Calculated properties

Calculations on AuSeCl (No. 2) with r²SCAN+D3(BJ) yield a volume of the unit cell of 158.0 Å³ and a number of formula units Z of 2.